Mg2Ni2H in P4/mmm was studied in r²SCAN, where its formation enthalpy equals -0.15 eV/atom.
Within GGA-PBE, Cs2NiO2 in I4/mmm is found to have a formation enthalpy of -1.13 eV/atom.
Within r²SCAN, CaRh in Pm-3m is found to have a formation enthalpy of -0.26 eV/atom.
Within r2SCAN+rVV10, Na2MnTeO6 in P-31c is found to have a formation enthalpy of -1.81 eV/atom.
Within HSE06+D3, Ba2PbI6 in P-62m is found to have a formation enthalpy of -1.62 eV/atom.
Within r2SCAN+rVV10, CaSnTe2 in R-3m is found to have a formation enthalpy of -1.06 eV/atom.
RbKO in P4/nmm was studied in r²SCAN, where its formation enthalpy equals -1.09 eV/atom.
LaY3S6 in P21/m was studied in HSE, where its formation enthalpy equals -2.38 eV/atom.